Q: What does PBE give for B1 C2 Sc2 [#139]?
A: The unit-cell volume is 118.8 Å³, the number of formula units Z is 2 and the volume per atom is 11.88 Å³.

Task: estimate the Stillinger-Weber (force field) result for Hg4SSe2Te [C2].
Answer: unit-cell volume (32 atoms) 916.2 Å³

Q: What does SCAN+rVV10 give for Au2 Ga2 La1 Mg2 [#166]?
A: The unit-cell volume (hexagonal axes, Z = 3) is 433.3 Å³.

Task: estimate the PBEsol result for Al2 Cu3 [#139].
Answer: unit-cell volume 125.1 Å³ and number of atoms in the cell 10

Task: estimate the HISS+SOC result for C1 N2 Ta2 V1 [#40].
Answer: unit-cell volume 256.5 Å³, number of atoms in the cell 24 and volume per atom 10.69 Å³

Task: estimate the r2SCANh result for Bi2 O3 [#167].
Answer: unit-cell volume (hexagonal axes) 482.4 Å³ and number of atoms in the cell 30

Task: estimate the r²SCAN result for Sc4O5 [I4/m].
Answer: unit-cell volume (18 atoms) 209.2 Å³

Task: estimate the r2SCAN+rVV10 result for BaAg2Se2 [Pnma].
Answer: unit-cell volume 509.0 Å³ and number of atoms in the cell 20

Task: estimate the r2SCAN+rVV10 result for PbSe [I4/mmm].
Answer: unit-cell volume (4 atoms) 116.2 Å³ and volume per atom 29.05 Å³

Task: estimate the r²SCAN result for B2 O3 [#169].
Answer: unit-cell volume 215.7 Å³, number of atoms in the cell 30 and volume per atom 7.190 Å³

Q: What does revPBE give for Bi1 Li2 O6 V1 [#146]?
A: The unit-cell volume (hexagonal axes, 30 atoms) is 363.3 Å³.

Q: What does rev-vdW-DF2 give for Hg2 O4 S1 [#13]?
A: The unit-cell volume (Z = 2) is 238.7 Å³.

Task: estimate the PBEsol result for Bi2 F8 Fe1 [#12].
Answer: unit-cell volume (22 atoms) 317.4 Å³ and volume per atom 14.43 Å³

Task: estimate the SevenNet-0 (machine-learned potential) result for C4 Ti1 V2 W1 [#25].
Answer: unit-cell volume 78.77 Å³, number of formula units Z 1 and volume per atom 9.846 Å³

Task: estimate the HSE06 result for X2-Sc<sub>2</sub>SiO<sub>5</sub>.
Answer: unit-cell volume 752.0 Å³ and number of formula units Z 8

Task: estimate the PBEsol result for α-NaOH.
Answer: unit-cell volume (Z = 4) 124.1 Å³ and volume per atom 10.34 Å³